Calculated properties

At the SevenNet-0+D3(BJ) (machine-learned potential) level, Sc6YN7 (Immm) shows a unit cell volume of 327.6 Å³ and a number of formula units Z of 2. At the DFT-HSE06 level, AgPt$_2$ (I4/mmm) shows a unit cell volume of 95.20 Å³, a number of atoms in the cell of 6 and a volume per atom of 15.87 Å³.